Calculated properties

tetragonal Na$_{5}$GdMo$_{4}$O$_{16}$ in I4$_{1}$/a was studied in r²SCAN, where its field gradient Vzz (Gd) equals -4.10 ×10²¹ V/m², its field gradient's asymmetry (Gd) equals 0.00, its quadrupole coupling size (Gd) equals 126 MHz, its highest NQR line (Gd) equals 63.0 MHz, its field gradient Vzz (Mo) equals -6.60 ×10²¹ V/m² and its field gradient's asymmetry (Mo) equals 0.20.
Within r²SCAN+rVV10, monoclinic Rb$_{2}$Tl$_{2}$Se$_{2}$S in C2/m is found to have a field gradient Vzz (Rb) of 5.41 ×10²¹ V/m², a field gradient's asymmetry (Rb) of 0.08, a quadrupole coupling size (Rb) of 17.5 MHz, a highest NQR line (Rb) of 8.74 MHz, a field gradient Vzz (Tl) of -18.8 ×10²¹ V/m² and a field gradient's asymmetry (Tl) of 0.74.